| Formula | Space group | Functional | Result |
|---|---|---|---|
| Ag5GeO4 | P21/c, #14 | r²SCAN | electron mass (at 16° from a) 0.61 m_e; electron mass (along b) 0.66 m_e; electron mass (at 16° from the normal to the ab plane) 0.76 m_e |
| InAsS3 | Pnma, #62 | r2SCAN+rVV10 | electron mass (along b) 0.18 m_e; electron mass (along c) 1.7 m_e; electron mass (along a) 2.4 m_e |